Simulation summary

r²SCAN run on Li2O2 (space group P-6m2, No. 187) (remark: signs depend on the cell's orientation) finished: piezoelectric coefficient d22 = -6.8 pC/N
r²SCAN run on ZnInF4 (space group P1) (remark: signs depend on the cell's orientation) finished: piezoelectric coefficient d21 = 2.6 pC/N, piezoelectric coefficient d22 = -0.1 pC/N, piezoelectric coefficient d23 = -5.7 pC/N, piezoelectric coefficient d24 = 11.3 pC/N, piezoelectric coefficient d25 = 2.2 pC/N, piezoelectric coefficient d26 = 3.7 pC/N